Calculated properties

1. CuInSSe (space group Cc): PBEsol volume of the conventional unit cell (16 atoms) 357.4 Å³
2. Zr<sub>2</sub>SiP<sub>3</sub> (space group P-4m2): rev-vdW-DF2 volume of the conventional unit cell (Z = 1) 101.3 Å³
3. Cd<sub>2</sub>HF<sub>3</sub> (space group Pn-3m): r2SCAN volume of the conventional unit cell (12 atoms) 153.4 Å³, volume per atom 12.78 Å³
4. Cu<sub>2</sub>SnCl<sub>6</sub> (space group R-3): PET-OMat-S+D3(BJ) (machine-learned potential) volume of the conventional unit cell (hexagonal axes, Z = 3) 614.0 Å³, volume per atom 22.74 Å³
5. cubic perovskite SrZrO<sub>3</sub>: AM05 volume of the conventional unit cell (Z = 1) 70.85 Å³
6. Mg8Rh2Pd (space group C2/m): r2SCAN volume of the conventional unit cell (22 atoms) 386.8 Å³
7. Pt<sub>3</sub>Al (space group Fm-3m): r2SCAN volume of the conventional unit cell (16 atoms) 241.6 Å³
8. Fe<sub>2</sub>SnF<sub>6</sub> (space group C2/m): r2SCAN volume of the conventional unit cell 251.2 Å³, number of atoms in the cell 18
9. CsYZnTe3 (space group Cmcm): r2SCAN+rVV10 volume of the conventional unit cell 853.7 Å³, number of formula units Z 4
10. KReF6 (space group Fm-3m): SCAN+rVV10 volume of the conventional unit cell 719.0 Å³, number of formula units Z 4
11. Sc3FeAg2 (space group Cmmm): r2SCAN volume of the conventional unit cell (24 atoms) 436.9 Å³, volume per atom 18.21 Å³
12. PdZn (space group P2<sub>1</sub>3): PBE volume of the conventional unit cell 119.1 Å³, number of formula units Z 4, volume per atom 14.89 Å³
13. HfZr<sub>2</sub>NbN<sub>4</sub> (space group R3m): r2SCAN volume of the conventional unit cell (hexagonal axes, 24 atoms) 278.5 Å³
14. Li7PH4 (space group I4/mmm): PBEsol volume of the conventional unit cell 237.8 Å³, number of atoms in the cell 24, volume per atom 9.910 Å³
15. Sn<sub>5</sub>Ta<sub>4</sub>O<sub>15</sub> (space group P-3m1): r2SCAN volume of the conventional unit cell 367.2 Å³, number of formula units Z 1
16. BaVMnP<sub>2</sub> (space group I-4m2): MACE-MPA-0 (machine-learned potential) volume of the conventional unit cell 199.4 Å³, number of atoms in the cell 10
17. WC-type ZrSe (space group P-6m2): r2SCAN volume of the conventional unit cell 40.24 Å³, number of atoms in the cell 2
18. K<sub>6</sub>BiSbO<sub>8</sub> (space group P2): MACE-MPA-0 (machine-learned potential) volume of the conventional unit cell 284.3 Å³, number of atoms in the cell 16
19. Ta<sub>3</sub>ZrW<sub>2</sub>C<sub>3</sub> (space group P3m1): PBEsol volume of the conventional unit cell (Z = 1) 121.7 Å³
20. CH<sub>2</sub>N<sub>6</sub>O<sub>2</sub> (space group P-1): r2SCAN+rVV10 volume of the conventional unit cell 471.2 Å³, number of atoms in the cell 44
21. Sb<sub>2</sub>O<sub>3</sub> (space group P-42<sub>1</sub>c): r2SCAN volume of the conventional unit cell 345.8 Å³, number of formula units Z 4, volume per atom 17.29 Å³
22. LaMgPtIn<sub>3</sub> (space group Cmcm): r2SCAN volume of the conventional unit cell (Z = 4) 573.6 Å³
23. KAuSe<sub>2</sub> (space group P4/mbm): r2SCAN+D3(BJ) volume of the conventional unit cell (Z = 2) 214.8 Å³
24. HfZr3O8 (space group Pmm2): r2SCAN volume of the conventional unit cell 134.6 Å³, number of formula units Z 1
25. CdCl2-type NiCl<sub>2</sub>: r2SCAN volume of the conventional unit cell (hexagonal axes) 187.6 Å³, number of atoms in the cell 9
26. HfTiNbN<sub>3</sub> (space group I4mm): MACE-MPA-0 (machine-learned potential) volume of the conventional unit cell (12 atoms) 130.7 Å³, volume per atom 10.89 Å³
27. InAl<sub>5</sub>P<sub>6</sub> (space group C222): r2SCAN volume of the conventional unit cell (Z = 2) 509.9 Å³
28. AgRh<sub>2</sub>CoAl<sub>4</sub> (space group R-3m): MACE-MPA-0 (machine-learned potential) volume of the conventional unit cell (hexagonal axes) 329.7 Å³, number of atoms in the cell 24, volume per atom 13.74 Å³
29. Ni3TeO6 (space group Ia-3): r2SCAN volume of the conventional unit cell (Z = 8) 853.6 Å³
30. ZrPd<sub>5</sub> (space group Cmmm): WC volume of the conventional unit cell (12 atoms) 185.0 Å³
31. rock salt TaC: PBE volume of the conventional unit cell (Z = 4) 88.73 Å³
32. α-FeSi<sub>2</sub>: rMS-RPBEl volume of the conventional unit cell 36.86 Å³, number of formula units Z 1, volume per atom 12.29 Å³